Calculated properties

WC predicts that orthorhombic Fe3PtNi2 (space group Cmmm) (remark: another spin order may be lower) has a net moment per formula unit of 9.53 μB.
r²SCAN gives tetragonal CuO (copper(II) oxide) (space group P42/mmc) a net moment per formula unit of 0.00 μB.
r²SCAN gives tetragonal PrBiTe2Cl2 (space group P4mm) (remark: another spin order may be lower) a net moment per formula unit of 2.00 μB.
r²SCAN predicts that Mg3IrO6 (space group R-3) has a net moment per formula unit of 0.00 μB.
r²SCAN gives monoclinic La2CoCu2 (space group C2/m) a net moment per formula unit of 0.00 μB.
r²SCAN predicts that orthorhombic LuTcMn2B2 (space group Cmmm) has a net moment per formula unit of 6.07 μB.
r2SCAN+U+rVV10 gives Ca4Ag7Co15Mn6O42 (space group P3) (remark: the magnetic order is undecided) a net moment per formula unit of 18.00 μB.
r²SCAN predicts that La3AlSn (space group C2/m) has a net moment per formula unit of 1.17 μB.
HSE06 predicts that rhombohedral Mg2Mn5Se2Te5 (space group R3m) (remark: not the ground state) has a net moment per formula unit of 25.00 μB.
r2SCAN+rVV10 gives InI2Cl (space group I4/mmm) a net moment per formula unit of 0.00 μB.
PBE predicts that Nb3CrN4 (space group C2/m) (remark: not the ground state) has a net moment per formula unit of 2.46 μB.
LDA gives orthorhombic Ni5Sn (space group Cmmm) a net moment per formula unit of 0.00 μB.
r2SCAN+rVV10 gives hexagonal CsKSb (space group P63/mmc) a net moment per formula unit of 0.00 μB.
r2SCAN+U gives triclinic GdCu(SeO3)2Cl (space group P-1) a net moment per formula unit of 0.00 μB.
r2SCAN+rVV10 predicts that orthorhombic RePdP2 (space group Pmc21) has a net moment per formula unit of 0.00 μB.
PBE gives hexagonal CsCaSb (space group P63/mmc) a net moment per formula unit of 0.00 μB.
r²SCAN predicts that tetragonal LiSr2PdH5 (space group P4mm) has a net moment per formula unit of 0.00 μB.
r²SCAN predicts that orthorhombic CoPdNi3 (space group Imm2) (remark: another spin order may be lower) has a net moment per formula unit of 4.41 μB.
r²SCAN gives tetragonal IrTaO4 (space group I41md) a net moment per formula unit of 0.00 μB.
LDA predicts that tetragonal Mo2FeGaN (space group P4/mmm) has a net moment per formula unit of 1.34 μB.
r²SCAN predicts that AgRuCl6 (space group R-3) has a net moment per formula unit of 0.00 μB.
r²SCAN gives K2CrHf2S6 (space group C2/m) a net moment per formula unit of 0.00 μB.
r2SCAN+rVV10 gives PbSnCl2F2 (space group Pmn21) a net moment per formula unit of 0.00 μB.
PBE+U gives monoclinic Ti2VNb6O21 (space group Cm) (remark: another spin order may be lower) a net moment per formula unit of 0.99 μB.
r²SCAN gives rhombohedral Na6(XeO6)(O2) (space group R-3) a net moment per formula unit of 0.00 μB.
r²SCAN gives monoclinic TlCrO2F2 (space group P21/m) a net moment per formula unit of 0.00 μB.
r²SCAN gives YCoNi2Ga4 (space group R-3m) a net moment per formula unit of 0.00 μB.
PBEsol gives trigonal MgFeTe2 (space group P3m1) (remark: another spin order may be lower) a net moment per formula unit of 3.63 μB.
r²SCAN predicts that RbMn4S8 (space group R-3m) has a net moment per formula unit of 5.14 μB.
r2SCAN+rVV10 gives Mg29Ga2Te32 (space group P-42m) a net moment per formula unit of 0.00 μB.
r2SCAN+U predicts that orthorhombic ZnNiCrO(PO4)2 (space group Pnma) has a net moment per formula unit of 0.00 μB.
r2SCAN+rVV10 predicts that rhombohedral AgAl3V2O10 (space group R-3m) has a net moment per formula unit of 0.00 μB.